When AlFeB₂O₆ (No. 148) is calculated with PET-OMat-S (machine-learned potential) (remark: not the ground state), the conventional cell volume (hexagonal axes, Z = 3) is 261.0 Å³.
When CaRh₂Sn (No. 225) is calculated with r²SCAN, the conventional cell volume is 279.4 Å³ and the number of atoms in the cell is 16.
When Ba₂WO₅ (No. 15) is calculated with PBEsol, the conventional cell volume is 514.2 Å³, the number of atoms in the cell is 32 and the volume per atom is 16.07 Å³.
When Mn₂CoGa (No. 216) is calculated with HSE06 (remark: doubtful), the conventional cell volume is 237.0 Å³ and the number of atoms in the cell is 16.
When Na₂TaNbO₆ (No. 146) is calculated with PBEsol, the conventional cell volume (hexagonal axes) is 356.7 Å³, the number of formula units Z is 3 and the volume per atom is 11.89 Å³.
We ran r²SCAN on Tl2V8O21 (C2/m) and found that its conventional cell volume is 812.2 Å³, its number of atoms in the cell is 62 and its volume per atom is 13.10 Å³.
When LaTa₅N₄ (No. 47) is calculated with r²SCAN, the conventional cell volume is 137.1 Å³, the number of formula units Z is 1 and the volume per atom is 13.71 Å³.
When marcasite iridium dinitride is calculated with SCAN+rVV10, the conventional cell volume is 54.07 Å³ and the number of atoms in the cell is 6.
When scandium sesquitelluride (No. 11) is calculated with HSE06, the conventional cell volume is 304.4 Å³ and the number of atoms in the cell is 10.
We ran MACE-MPA-0 (machine-learned potential) on YLuSc₂O₆ (No. 164) and found that its conventional cell volume (Z = 1) is 135.1 Å³ and its volume per atom is 13.51 Å³.
We ran PBE on zinc germanium dinitride (No. 160) and found that its conventional cell volume (hexagonal axes, Z = 3) is 145.1 Å³.
When Hg4SSe2Te (P4mm) is calculated with PBEsol, the conventional cell volume is 188.7 Å³ and the number of atoms in the cell is 8.
When CaZnAsCl (R-3m) is calculated with PET-OMAD-S+D3(BJ) (machine-learned potential), the conventional cell volume (hexagonal axes, Z = 6) is 517.4 Å³ and the volume per atom is 21.56 Å³.
We ran r2SCANh on ilmenite NaBiO3 (R-3) and found that its conventional cell volume (hexagonal axes) is 424.8 Å³, its number of formula units Z is 6 and its volume per atom is 14.16 Å³.
When FrYTe₂ (No. 194) is calculated with mBEEF, the conventional cell volume is 331.8 Å³, the number of formula units Z is 2 and the volume per atom is 41.47 Å³.
When AgCuGa₂Te₂Se₂ (No. 5) is calculated with r2SCAN+rVV10, the conventional cell volume is 410.4 Å³ and the number of formula units Z is 2.
We ran PBE on L10 NiPt (P4/mmm) and found that its conventional cell volume is 26.82 Å³, its number of atoms in the cell is 2 and its volume per atom is 13.41 Å³.
We ran r²SCAN on MnCrCl4 (Fdd2) and found that its conventional cell volume (48 atoms) is 1075 Å³ and its volume per atom is 22.39 Å³.
We ran r²SCAN on TlAgO₂ (No. 166) and found that its conventional cell volume (hexagonal axes) is 195.2 Å³ and its number of atoms in the cell is 12.
We ran r2SCAN+rVV10 on KCdSb (P63/mmc) and found that its conventional cell volume (Z = 2) is 200.9 Å³.
We ran r²SCAN on CaMgRh₂O₅ (No. 12) and found that its conventional cell volume (72 atoms) is 768.2 Å³.
When SrPbSi₂O₆ (No. 123) is calculated with PBE, the conventional cell volume is 103.2 Å³, the number of formula units Z is 1 and the volume per atom is 10.32 Å³.
We ran r2SCAN+rVV10 on Ru₃S₅F₂ (No. 4) and found that its conventional cell volume (40 atoms) is 584.0 Å³.
We ran r2SCAN+rVV10 on MnBe₂Sb (No. 156) and found that its conventional cell volume is 1182 Å³, its number of atoms in the cell is 80 and its volume per atom is 14.78 Å³.
We ran r2SCAN+rVV10 on MnAsSe₄ (No. 2) and found that its conventional cell volume is 133.7 Å³ and its number of formula units Z is 1.
When RbAuI₃ (No. 12) is calculated with revPBE (remark: it relaxed far from the starting structure), the conventional cell volume is 1090 Å³, the number of atoms in the cell is 20 and the volume per atom is 54.49 Å³.
We ran optB88-vdW on 1T-titanium disulphide and found that its conventional cell volume is 58.02 Å³ and its number of formula units Z is 1.
We ran r2SCAN+rVV10 on CdPbSSe (No. 187) and found that its conventional cell volume (Z = 2) is 196.1 Å³.
We ran r²SCAN on V₃Fe₂C₂ (No. 139) and found that its conventional cell volume is 146.6 Å³ and its number of formula units Z is 2.
We ran LDA on LiNi2Si (Fm-3m) and found that its conventional cell volume is 158.8 Å³, its number of atoms in the cell is 16 and its volume per atom is 9.924 Å³.
We ran PBE on Hg2AsBr (P3m1) and found that its conventional cell volume (4 atoms) is 136.4 Å³.
When Cr₂HfZrN₄ (No. 10) is calculated with PBE, the conventional cell volume is 82.41 Å³ and the number of formula units Z is 1.